Formula, Space group, Functional, Result
BaAuAlGe2, I4mm, r²SCAN, E_hull 79 meV/atom; E_coh 3.87 eV per atom; density of states at the Fermi energy 0.30 per eV per atom; unrenormalised electronic heat capacity coefficient 3.55 mJ/(mol K²); density ρ 7.41 g/cc; spin-orbit-corrected formation energy per atom -0.520 eV per atom
Ta4SnGeC2, P-6m2, r²SCAN, E_hull 82 meV/atom; E_coh 7.23 eV per atom; density of states at the Fermi energy 0.34 per eV per atom; unrenormalised electronic heat capacity coefficient 6.48 mJ/(mol K²); density ρ 13.07 g/cc; spin-orbit-corrected formation energy per atom -0.456 eV per atom
Zr2NiGeSi, C2/m, r²SCAN, E_hull 27 meV/atom; E_coh 5.81 eV per atom; density of states at the Fermi energy 0.61 per eV per atom; unrenormalised electronic heat capacity coefficient 7.20 mJ/(mol K²); density ρ 6.90 g/cc
La3Cu2Sn4, C2/m, r²SCAN, E_hull 23 meV/atom; E_coh 4.32 eV per atom; density of states at the Fermi energy 0.35 per eV per atom; unrenormalised electronic heat capacity coefficient 7.47 mJ/(mol K²); density ρ 7.23 g/cc; spin-orbit-corrected formation energy per atom -0.693 eV per atom